- Sr2Fe2O5 in Pbam, temperature: 300: Boltzmann equation in r2SCAN r2SCAN average phonon linewidth-to-frequency ratio at 300 K 2.8 %, proportion of κL due to wave-like phonon tunnelling at 300 K (Boltzmann equation, r2SCAN) 12.30 %